{"formula": "RbPuTiCl6", "sg": "C2/c", "xc": "r²SCAN+U+rVV10", "volume of the conventional unit cell [Å³]": 1142, "number of formula units Z": 4, "volume per atom [Å³]": 31.73}